Computed values

[PET-OMAD-S (machine-learned potential)] AgCuSn (No. 139), (1 0 0) face, film 6.2 angstroms in thickness: surface energy = 0.91 J/m2
[r2SCAN] Cu₂CdGeSe₃S (No. 8), (0 1 0) face, top layer CuSe, then CdGeSeS: surface energy = 0.54 J/m2
[r2SCAN+rVV10] Sr₆Te₃SeS₂ (No. 12), (1 0 1̄) face, top layer Sr₆Te₃SeS₂, then Sr₆Te₃SeS₂: surface energy = 0.46 J/m2
[r2SCAN] B2 RhGa (Pm-3m), (111) surface, ending in half a plane of Ga over Rh: surface energy = 1.65 J/m2
[r2SCAN] Nd3Au3As4 (I-43d), (321) surface (remark: may be polar): surface energy = 0.90 J/m2
[r2SCAN] Sc3MgCu8 (P3m1), (10-10) surface: surface energy = 1.51 J/m2
[r2SCAN] Nd₂Rh₄In₃ (No. 64), (1 3 1) face: surface energy = 1.39 J/m2
[r2SCAN] Mg2SeF2 (I41/amd), (118) surface: surface energy = 0.54 J/m2